Bi6O19Sr4 [I23] was studied in DFT-r2SCAN, where its Fröhlich α (electrons) equals 1.66, its electron polaron stabilization energy equals 81 meV, its electron polaron effective mass equals 0.52 m₀, its Fröhlich coupling constant α for holes equals 13.3 and its mean LO phonon frequency ωLO equals 48 meV.

PdSi3Y [P2/m] was studied in DFT-r2SCAN, where its mean atomic volume equals 17.8 Å³ per atom.

Within CHGNet 0.3.0 (machine-learned potential), MgPb2Se4Sn [P2/m] (remark: without LO-TO splitting) is found to have a top zone-centre optical mode of 131 cm^-1.

Y3Ag2Si4 [C2/m] was studied in DFT-r2SCAN, where its imaginary part of the interband dielectric function at 3 eV equals 12 and its imaginary part of the interband dielectric function at 5 eV equals 9.3.

Within r2SCAN+rVV10, As2Cs2MgYb [P-4m2] is found to have a Vzz(Cs) of 1.42 ×10²¹ V/m², an EFG asymmetry parameter η at the Cs site of 0.24, an absolute value of eQV_zz/h at the cesium nucleus of 0.118 MHz, a Cs NQR frequency ν_NQR (highest line) of 0.025 MHz, a Vzz(Mg) of 1.06 ×10²¹ V/m² and an EFG asymmetry parameter η at the Mg site of 0.00.

AgAl6IrTi [P4mm] was studied in DFT-r2SCAN, where its mean atomic volume equals 18.4 Å³ per atom.

Within r2SCAN + SOC, conduction electrons in ordered ZnTe0.5Se0.5 [R3m] is found to have a Seebeck coefficient S at T = 900 K and doping concentration 1e+18 cm⁻³ of -382 uV/K, a Seebeck coefficient S at T = 900 K and doping concentration 1e+19 cm⁻³ of -202 uV/K and a Seebeck coefficient S at T = 900 K and doping concentration 1e+20 cm⁻³ of -75 uV/K.

Within DFT-r2SCAN, NaO5PtS [C2/c] is found to have a mean atomic volume of 13.3 Å³ per atom.

monolayer MoSSe (Se side down) on Os(10-10) was studied in r2SCAN+rVV10, where its unrelaxed work of separation W_sep equals 1.63 J/m^2, its vertical separation dz at the interface equals 2.39 angstrom, its work function Φ of the contact equals 5.13 eV and its change in vacuum level upon adsorption of the 2D material equals 0.134 eV.

Within DFT-r2SCAN, Ba4Bi3O12Sb [C2/m] is found to have a formation energy relative to the convex hull of 2 meV atom⁻¹, an atomisation energy per atom of 4.69 eV atom⁻¹, a density of 7.66 g/cm³ and a heat of formation with spin-orbit effects included of -2.036 eV atom⁻¹.

Within DFT-r2SCAN, Ir5PtV2 [Amm2] is found to have a free-carrier plasma frequency of 4.18 eV, a root mean square (RMS) electron velocity on the Fermi surface of 4.22 ×10⁵ m/s, a product of resistivity and mean free path of 13.5 ×10⁻¹⁶ Ω m², a smallest principal plasma frequency of 4.09 eV, a largest principal value of ωp of 4.36 eV and a ρλ along the most favorable axis of 12.2 ×10⁻¹⁶ Ω m².

Au2Bi4Pd9 [P-3m1] was studied in DFT-r2SCAN, where its calculated band gap with SOC equals 0.00 eV.

Within r2SCAN+rVV10 shifted to the HSE06 gap, NaAs2S3 [Cm] is found to have a long-wavelength limit of the optical refractive index n∞ of 2.41, a high-frequency relative permittivity of 5.83, a real part of the complex refractive index at 589 nm of 2.62, a static electronic birefringence of 0.378, a Δn at 589 nm of 0.514 and a threshold energy for direct absorption of 1 per micrometer of 2.79 eV.

RuP2(010) with a MnO2(101) overlayer, fit 2 was studied in r2SCAN+rVV10, where its ideal work of separation equals 2.32 J/m^2, its d_min (film–substrate) equals 1.54 angstrom and its interface dipole potential equals 1.47 eV.

Co2Fe7 [P-3m1] was studied in DFT-r2SCAN, where its volume scaling exponent of the magnetic moment equals 0.50 and its bulk modulus (K) equals 192 GPa.

AlPt5Sb [P4/mmm] was studied in DFT-r2SCAN, where its Vzz(Al) equals -0.52 ×10²¹ V/m², its EFG asymmetry parameter η at the Al site equals 0.00, its absolute value of eQV_zz/h at the aluminum nucleus equals 1.83 MHz, its Al NQR frequency ν_NQR (highest line) equals 0.548 MHz, its Vzz(Sb) equals -2.90 ×10²¹ V/m² and its EFG asymmetry parameter η at the Sb site equals 0.00.